Hf2TiNi2Pd2P4 in Pm by r2SCAN => energy above hull 37 meV/atom, cohesive energy 5.41 eV/atom, states at Fermi level 0.14 per eV per atom, unenhanced Sommerfeld coefficient 3.6 mJ/(mol K²), density 8.61 g/cm³, formation energy with spin-orbit coupling -0.999 eV/atom
CaMg5Rh6 in Immm by r2SCAN => energy above hull 56 meV/atom, cohesive energy 4.01 eV/atom, states at Fermi level 0.48 per eV per atom, unenhanced Sommerfeld coefficient 13.4 mJ/(mol K²), density 6.95 g/cm³